Computed values

We ran hybrid DFT (HSE06) on Ga2In2AsP3 (No. 156) (lattice fixed to that of In2Al2AsP3) and found that its lowest optical phonon at the zone centre (negative if imaginary) is 45.17 cm⁻¹.
We ran DFT-PBEsol on Zn2SeTe (P-4m2) and found that its lowest optical phonon at the zone centre (negative if imaginary) is 56.75 cm⁻¹, its mean lattice thermal conductivity at 300 K is 13.09 W/(m K), its lattice thermal conductivity across the c axis at 300 K is 13.15 W/(m K), its lattice thermal conductivity along the c axis at 300 K is 12.95 W/(m K) and its mean lattice thermal conductivity at 300 K with a single isotope of each element is 13.56 W/(m K).
When AlNiPt2Co2 (No. 99) is calculated with EAM (force field) (remark: doubtful: it relaxed to a cell whose proportions differ from the given one's by over 8%), the lowest optical phonon at the zone centre (negative if imaginary) is 61.40 cm⁻¹.
When In4NP2Bi (No. 25) is calculated with DFT (r2SCAN) (remark: doubtful: differences from other cells or methods may come from unequal k-meshes, smearings or other settings), the lowest optical phonon at the zone centre (negative if imaginary) is 24.89 cm⁻¹.
We ran hybrid DFT (HSE06) on AgScBaSe3 (No. 63) and found that its lowest optical phonon at the zone centre (negative if imaginary) is 44.21 cm⁻¹.
When Pb4SSe2Te (No. 160) (at p = 4 GPa) is calculated with DFT (r2SCAN), the lowest optical phonon at the zone centre (negative if imaginary) is 41.50 cm⁻¹.
When Cd2RaP2 (No. 164) is calculated with DFT-PBEsol, the lowest optical phonon at the zone centre (negative if imaginary) is 65.69 cm⁻¹.
When NiCoMnV (No. 47) is calculated with DFT-PBEsol (remark: doubtful), the lowest optical phonon at the zone centre (negative if imaginary) is 200.3 cm⁻¹.
We ran DFT-PBEsol on K2ThCu2S4 (C2/m) (at 3 GPa) and found that its lowest optical phonon at the zone centre (negative if imaginary) is 79.78 cm⁻¹.
We ran SevenNet-0+D3(BJ) (machine-learned potential) on Mg5SrP4 (No. 164) and found that its lowest optical phonon at the zone centre (negative if imaginary) is 74.97 cm⁻¹.
When NiRhSc2 (No. 123) is calculated with DFT (r2SCAN), the lowest optical phonon at the zone centre (negative if imaginary) is 131.6 cm⁻¹.
We ran DFT-PBEsol on Mg7CdS6Se2 (No. 156) and found that its lowest optical phonon at the zone centre (negative if imaginary) is 24.39 cm⁻¹.
When SnSiP2 (No. 122) (lattice fixed to that of ZnSiP2) is calculated with DFT-PBEsol, the lowest optical phonon at the zone centre (negative if imaginary) is -128.8 cm⁻¹.
When SnSi3Ge4 (No. 156) is calculated with DFT (r2SCAN), the lowest optical phonon at the zone centre (negative if imaginary) is 49.25 cm⁻¹.
When PdTa5 (No. 65) is calculated with hybrid DFT (HSE06), the lowest optical phonon at the zone centre (negative if imaginary) is 91.74 cm⁻¹.
When ZnHOF (No. 31) is calculated with DFT (r2SCAN), the lowest optical phonon at the zone centre (negative if imaginary) is 100.4 cm⁻¹, the mean electronic relative permittivity is 2.824 and the long-wavelength refractive index (mean over directions) is 1.681.
When Ni2Nb3 (No. 139) is calculated with MACE-MPA-0 (machine-learned potential), the lowest optical phonon at the zone centre (negative if imaginary) is 106.6 cm⁻¹.
We ran DFT-PBEsol on Pb9Te2Se (No. 12) (remark: doubtful: it relaxed to a cell whose proportions differ from the given one's by over 8%) and found that its lowest optical phonon at the zone centre (negative if imaginary) is -29.12 cm⁻¹.
We ran DFT-PBEsol on Li2Na2SSe (No. 99) (remark: doubtful: two programs disagree under PBEsol) and found that its lowest optical phonon at the zone centre (negative if imaginary) is 127.5 cm⁻¹.
We ran DFT-PBEsol on Cd4MgSe5 (No. 160) ((0001)-plane biaxial strain: +1.2%) and found that its lowest optical phonon at the zone centre (negative if imaginary) is 24.63 cm⁻¹.
When Ca4AsP11 (P1) (-1% biaxial strain in the (100) plane) is calculated with DFT-PBEsol, the lowest optical phonon at the zone centre (negative if imaginary) is 58.33 cm⁻¹.
We ran vdW-DF2 on CuAu-ordered InCuS2 (No. 115) and found that its lowest optical phonon at the zone centre (negative if imaginary) is 57.96 cm⁻¹.
When TaWSe3Te (P3m1) (-1.5% biaxial strain in the (0001) plane) is calculated with rVV10, the lowest optical phonon at the zone centre (negative if imaginary) is 19.06 cm⁻¹.
We ran hybrid DFT (HSE06) on NiCoLa2C (No. 123) and found that its lowest optical phonon at the zone centre (negative if imaginary) is -37.14 cm⁻¹.
We ran DFT-PBEsol on TiSi5C6 (No. 156) and found that its lowest optical phonon at the zone centre (negative if imaginary) is 77.39 cm⁻¹.
We ran LDA+SOC on IrLiK2H6 (No. 164) and found that its lowest optical phonon at the zone centre (negative if imaginary) is 82.01 cm⁻¹.
We ran EAM (force field) on NiPt2W (No. 139) and found that its lowest optical phonon at the zone centre (negative if imaginary) is 99.79 cm⁻¹.
When Zn3HgCd2Se6 (No. 156) is calculated with Stillinger-Weber (force field), the lowest optical phonon at the zone centre (negative if imaginary) is 27.43 cm⁻¹.
We ran DFT-PBEsol on In2AuPtTi2 (No. 187) and found that its lowest optical phonon at the zone centre (negative if imaginary) is 61.57 cm⁻¹, its resistivity from phonons at 300 K (in the basal plane) is 76.11 μΩ cm, its resistivity from phonons at 300 K (along c) is 15.69 μΩ cm, its electron-phonon coupling constant λ is 0.499 and its electrons' mean free path at 300 K is 3.292 nm.
We ran DFT-PBEsol on cubic BaF2 (Fm-3m) (+1.6% biaxial strain in the (110) plane, other dimensions held) and found that its lowest optical phonon at the zone centre (negative if imaginary) is 161.9 cm⁻¹.
When In5P3As2 (C2) is calculated with DFT-PBEsol, the lowest optical phonon at the zone centre (negative if imaginary) is 63.25 cm⁻¹.
We ran DFT-PBEsol on BaLi4Sb2 (No. 166) and found that its lowest optical phonon at the zone centre (negative if imaginary) is 61.47 cm⁻¹.